Task: estimate the r2SCAN result for Sc4Co2NiIr (R-3m, No. 166).
Answer: ⟨V_Bader⟩(Sc) 10.4 Å³, ⟨V_Bader⟩(Co) 19.0 Å³, ⟨V_Bader⟩(Ni) 21.1 Å³ and ⟨V_Bader⟩(Ir) 27.0 Å³

Q: What does r2SCAN give for Hf2PdZn3 (Fmmm, No. 69)?
A: The ⟨V_Bader⟩(Hf) is 15.0 Å³, the ⟨V_Bader⟩(Pd) is 21.0 Å³ and the ⟨V_Bader⟩(Zn) is 16.1 Å³.

Task: estimate the r2SCAN+U result for LaFe3(BO3)4 (R32).
Answer: ⟨V_Bader⟩(La) 17.9 Å³, ⟨V_Bader⟩(Fe) 7.6 Å³, ⟨V_Bader⟩(B) 1.5 Å³ and ⟨V_Bader⟩(O) 13.3 Å³

Task: estimate the r2SCAN+rVV10 result for CsTl2AgCl4 (Cmcm, No. 63).
Answer: ⟨V_Bader⟩(Cs) 38.9 Å³, ⟨V_Bader⟩(Tl) 31.5 Å³, ⟨V_Bader⟩(Ag) 22.6 Å³ and ⟨V_Bader⟩(Cl) 33.1 Å³

Task: estimate the r2SCAN+rVV10 result for Rb3SeI (Pnma).
Answer: ⟨V_Bader⟩(Rb) 31.8 Å³, ⟨V_Bader⟩(Se) 54.6 Å³ and ⟨V_Bader⟩(I) 63.2 Å³

Task: estimate the r2SCAN+rVV10 result for Cs2MnZrSe4 (Fddd, No. 70).
Answer: ⟨V_Bader⟩(Cs) 40.9 Å³, ⟨V_Bader⟩(Mn) 15.2 Å³, ⟨V_Bader⟩(Zr) 15.7 Å³ and ⟨V_Bader⟩(Se) 43.5 Å³

Q: What does r2SCAN give for Ti2Co6C (Fm-3m)?
A: The ⟨V_Bader⟩(Ti) is 8.9 Å³, the ⟨V_Bader⟩(Co) is 11.6 Å³ and the ⟨V_Bader⟩(C) is 7.5 Å³.

Q: What does r2SCAN give for TiZn12 (I4/mmm, No. 139)?
A: The ⟨V_Bader⟩(Ti) is 13.6 Å³ and the ⟨V_Bader⟩(Zn) is 14.4 Å³.

Task: estimate the r2SCAN+U+rVV10 result for RbCoMoCl6 (C2, No. 5).
Answer: ⟨V_Bader⟩(Rb) 28.3 Å³, ⟨V_Bader⟩(Co) 10.5 Å³, ⟨V_Bader⟩(Mo) 14.0 Å³ and ⟨V_Bader⟩(Cl) 30.1 Å³

Task: estimate the r2SCAN+U result for NiTi2O5 (Cmcm, No. 63).
Answer: ⟨V_Bader⟩(Ni) 9.4 Å³, ⟨V_Bader⟩(Ti) 7.0 Å³ and ⟨V_Bader⟩(O) 13.4 Å³

Q: What does r2SCAN give for AcSiBO5 (P3121, No. 152)?
A: The ⟨V_Bader⟩(Ac) is 20.8 Å³, the ⟨V_Bader⟩(Si) is 2.8 Å³, the ⟨V_Bader⟩(B) is 1.2 Å³ and the ⟨V_Bader⟩(O) is 14.5 Å³.

Q: What does r2SCAN give for Co3Ir (Pnma, No. 62)?
A: The ⟨V_Bader⟩(Co) is 10.4 Å³ and the ⟨V_Bader⟩(Ir) is 16.1 Å³.